Crystal; Space group; Functional; Result
CrTe3; P21/c, no. 14; r²SCAN; "unit cell volume 984.0 Å³; number of atoms in the cell 32"
LaSnAlTiO6; F-43m; LDA; "unit cell volume 440.9 Å³; number of formula units Z 4; volume per atom 11.02 Å³"
LaCuSiTe4; P32; r²SCAN+rVV10; cell volume V (21 atoms) 636.7 Å³
Nb2Mo3Se10; Cm, no. 8; r²SCAN+rVV10; unit cell volume (Z = 2) 633.8 Å³
Nb3W2Si3; P63/mcm, no. 193; MACE-MPA-0 (machine-learned potential); "conventional cell volume (16 atoms) 249.8 Å³; volume per atom 15.61 Å³"
InGa4AlSb6; P3m1; LDA; cell volume V (Z = 1) 346.3 Å³
Na3AsS4; Pmn21; GGA-PBEsol; "unit cell volume 430.4 Å³; number of atoms in the cell 16"
TiS2; P-3m1, no. 164; PBE+D2; "cell volume V 57.86 Å³; number of formula units Z 1; volume per atom 19.29 Å³"
ScYN2; C2/m, no. 12; GGA-PBEsol; unit cell volume (Z = 6) 307.3 Å³
Zr2CoSi; Pmc21, no. 26; r²SCAN+rVV10; "cell volume 136.9 Å³; number of atoms in the cell 8"
NdMg12; I4/mmm, no. 139; r²SCAN; volume of the conventional unit cell (26 atoms) 620.6 Å³
Hf4FeSi; P4/mcc, no. 124; r²SCAN+rVV10; unit cell volume (12 atoms) 220.0 Å³